Simulation summary

NbPdGe (I4mm) / r2SCAN+SOC / unit cell volume (Z = 2) 94.72 Å³